Computed values

When a vacancy on the tin sublattice (V_Sn) in stannite SnCdAg2S4 (in the growth that favours it most) is calculated with r2SCAN+rVV10 with HSE06 band edges (remark: further charges may be stable), the formation energy at the VBM for charge state -3 is 7.03 eV and the formation energy at the VBM for charge state -4 is 9.03 eV.

We ran r2SCAN with HSE06 band edges on a hydrogen interstitial (H_i) in NaPrSe2O8 (P-1, triclinic) (in equilibrium with the phases into which the crystal would decompose) and found that its formation energy at the VBM for charge state +1 is -2.07 eV, its formation energy at the VBM for charge state 0 is 1.79 eV and its formation energy at the VBM for charge state -1 is 4.93 eV.

When an indium dopant on a cadmium site (In_Cd) in ordered Cd0.8Zn0.2Se (R3m, rhombohedral) (site 3a at 0 0 0.4, in the growth that favours it most) is calculated with r2SCAN+rVV10 with HSE06 band edges, the formation energy at the VBM for charge state +1 is -1.22 eV and the formation energy at the VBM for charge state 0 is 0.34 eV.

When interstitial H in PbTeO3 (P41) (in the growth that favours it most) is calculated with r2SCAN with HSE06 band edges, the formation energy at the VBM for charge state +1 is -1.67 eV and the formation energy at the VBM for charge state -1 is 4.49 eV.

When S on N's site in PtN2 (Pa-3) (in equilibrium with the phases into which the crystal would decompose) is calculated with r2SCAN with HSE06 band edges (remark: further charges may be stable), the formation energy at the VBM for charge state +1 is 0.92 eV and the formation energy at the VBM for charge state 0 is 3.25 eV.

We ran r2SCAN with HSE06 band edges on a hydrogen interstitial (H_i) in ordered Hf0.5Zr0.5O2 (P-1, triclinic) (in the growth that favours it most) and found that its formation energy at the VBM for charge state +1 is -1.85 eV and its formation energy at the VBM for charge state -1 is 5.93 eV.

When a hydrogen interstitial (H_i) in HgAg2GeTe2S2 (C2, monoclinic) (in the growth that favours it most) is calculated with r2SCAN+rVV10 with HSE06 band edges, the formation energy at the VBM for charge state +1 is 0.57 eV, the formation energy at the VBM for charge state 0 is 1.43 eV and the formation energy at the VBM for charge state -1 is 2.32 eV.

When an antimony interstitial (Sb_i) in kyawthuite (bismuth antimonate) (in the growth that favours it most) is calculated with r2SCAN with HSE06 band edges (remark: further charges may be stable), the formation energy at the VBM for charge state +5 is -7.26 eV, the formation energy at the VBM for charge state +4 is -5.35 eV, the formation energy at the VBM for charge state +3 is -4.44 eV, the formation energy at the VBM for charge state +2 is -1.12 eV and the formation energy at the VBM for charge state +1 is 2.26 eV.

When a phosphorus dopant on a carbon site (P_C) in alpha-magnesium sesquicarbide (site 4g at 0.21 0.88 0, in the growth that favours it most) is calculated with r2SCAN with HSE06 band edges (remark: further charges may be stable), the formation energy at the VBM for charge state +1 is 1.40 eV and the formation energy at the VBM for charge state -1 is 5.29 eV.

When a nitrogen dopant on an oxygen site (N_O) in Hf3Ba4O10 (I4/mmm, tetragonal) (site 4c at 0 0.5 0, in the growth that favours it most) is calculated with r2SCAN with HSE06 band edges, the formation energy at the VBM for charge state 0 is 1.75 eV and the formation energy at the VBM for charge state -1 is 3.83 eV.

When antisite tin on the zinc sublattice (Sn_Zn) in ordered ZnSn0.5Si0.5As2 (I-4, tetragonal) (site 2a at 0 0 0, in the growth that favours it most) is calculated with r2SCAN with HSE06 band edges, the formation energy at the VBM for charge state +2 is -0.41 eV, the formation energy at the VBM for charge state +1 is 0.72 eV, the formation energy at the VBM for charge state 0 is 1.96 eV, the formation energy at the VBM for charge state -1 is 3.54 eV and the formation energy at the VBM for charge state -2 is 5.08 eV.

We ran r2SCAN with HSE06 band edges on a zirconium dopant on a lanthanum site (Zr_La) in lanthanum calcium oxyborate (Cm, monoclinic) (in the growth that favours it most) (remark: further charges may be stable) and found that its formation energy at the VBM for charge state +1 is -2.98 eV.

We ran r2SCAN with HSE06 band edges on N on O's site in GeSi3O8 (P3221) (site 6c at 0.06 0.85 0.56, in the growth that favours it most) (remark: further charges may be stable) and found that its formation energy at the VBM for charge state 0 is 3.12 eV and its formation energy at the VBM for charge state -1 is 6.74 eV.

We ran r2SCAN+rVV10 with HSE06 band edges on an arsenic dopant on a sulfur site (As_S) in gallium(II) sulfide (R-3m, rhombohedral) (in the growth that favours it most) and found that its formation energy at the VBM for charge state 0 is 1.55 eV and its formation energy at the VBM for charge state -1 is 1.93 eV.

We ran r2SCAN+rVV10 with HSE06 band edges on a sulfur dopant on an oxygen site (S_O) in strontium selenite (P21/c, monoclinic) (site 4e at 0.35 -0.06 0.77, in the growth that favours it most) (remark: further charges may be stable) and found that its formation energy at the VBM for charge state +2 is 2.16 eV, its formation energy at the VBM for charge state +1 is 2.31 eV and its formation energy at the VBM for charge state 0 is 3.33 eV.

We ran r2SCAN with HSE06 band edges on a vacancy on the antimony sublattice (V_Sb) in ordered TiRhSb0.5As0.5 (Pm, monoclinic) (site 1b at 0.37 0.5 0.62, in the growth that favours it most) (remark: further charges may be stable) and found that its formation energy at the VBM for charge state +1 is 2.93 eV, its formation energy at the VBM for charge state 0 is 3.53 eV, its formation energy at the VBM for charge state -1 is 4.39 eV, its formation energy at the VBM for charge state -2 is 5.33 eV and its formation energy at the VBM for charge state -3 is 6.57 eV.